| Crystal | Space group | Functional | Reflectivity (450 nm) [%] | Reflectivity (550 nm) [%] | Reflectivity (633 nm) [%] | Reflectivity (650 nm) [%] |
|---|---|---|---|---|---|---|
| WMo2Te2S4 | P3m1 | r²SCAN+rVV10 | 44 | 39 | 39 | 39 |
| Ba4PtAu2 | C2/m | DFT-r2SCAN | 14 | 52 | 55 | 56 |
| SrY3Al8 | P3m1 | DFT-r2SCAN | 55 | 56 | 57 | 56 |
| Pd3Pt2Al | Cmmm | DFT-r2SCAN | 61 | 65 | 68 | 69 |
| AgPd4Te8 | F-43m | r²SCAN+rVV10 | 51 | 53 | 49 | 50 |
| ScPd5Ge | P4/mmm | DFT-r2SCAN | 60 | 61 | 58 | 58 |
| Cu2Au6Zn | P42/mnm | DFT-r2SCAN | 46 | 64 | 82 | 85 |
| Ti4CrRh3 | P4/mmm | DFT-r2SCAN | 49 | 49 | 50 | 51 |
| Ni2Cu6Au | R-3m | DFT-r2SCAN | 63 | 67 | 66 | 66 |
| Ti2Rh5Sn | Pbam | DFT-r2SCAN | 64 | 61 | 60 | 60 |
| BaMn3Ge2 | P63/mmc | DFT-r2SCAN | 36 | 40 | 37 | 38 |
| Sr2AgAu4Sb3 | P-4m2 | r²SCAN+rVV10 | 49 | 49 | 47 | 46 |
| ZrPtSb | Pnma | DFT-r2SCAN | 49 | 50 | 50 | 51 |
| LaNiCuGaSn | P4/nmm | DFT-r2SCAN | 44 | 45 | 51 | 53 |
| Sc2ZnC | P63/mmc | DFT-r2SCAN | 47 | 45 | 40 | 41 |
| ZrMnPt2 | I4/mmm | DFT-r2SCAN | 49 | 52 | 61 | 62 |